Calculated properties

compound  symmetry  system  theory  remark  result
wurtzite aluminum nitride  -  pair made of an aluminum vacancy and a calcium dopant on an aluminum site  PBE0  Ca_Al–v_Al can rearrange into a lower defect  (3-/2-) level relative to the valence band maximum 3.04 eV
Al$_{11}$RuY  #12  -  DFT (r2SCAN)  -  real part of the dielectric function at 633 nm -14; imaginary permittivity ε″ at 633 nm 30
BaSrV4N8  P-31m  T/K = 300  DFT (r2SCAN)  -  median velocity of phonons carrying heat along the worst-conducting direction 2.2 km s⁻¹; median heat-carrier lifetime in the least thermally conductive direction 24 ps
ZnCdSe (Zn fraction 0.6875)–Zn$_{0.5625}$Mg$_{0.4375}$S$_{0.125}$Se$_{0.6875}$Te$_{0.1875}$ heterointerface (substrate: Zn$_{0.875}$Cd$_{0.125}$Se(001))  -  -  HSE06 + SOC  -  band offset CBM(second layer) − CBM(first layer) 0.445 eV; band offset VBM(first layer) − VBM(second layer) 0.0283 eV; theoretical energy gap of the first layer 1.90 eV; theoretical energy gap of the second layer 2.37 eV
CaLaInSn  F-43m  -  LDA (VWN)  -  density of electronic states g(E) within roughly 0.2 eV on either side of the Fermi level 0.660 states/eV per atom; avg. Fermi velocity v$_F$ 5.844 10⁵ m/s
Rb2ReI4Br2  C2/m  -  r2SCAN+rVV10  -  E$_{hull}$ 2 meV per atom; E$_{coh}$ per atom 3.01 eV per atom; crystal density 5.13 g/cm3; ΔE$_f$ with SOC -0.940 eV per atom
KLi2Br3  Immm  -  r2SCAN+rVV10  -  CBM effective mass 0.38 m_e
SnPt$_2$Y  #194  -  PBEsol + SOC  -  highest phonon energy ħω_max 24 meV